DFT results

We ran SCAN on tetragonal RuGaO4 (space group P-421m) and found that its cell volume (Z = 2) is 123.5 Å³ and its volume per atom is 10.29 Å³.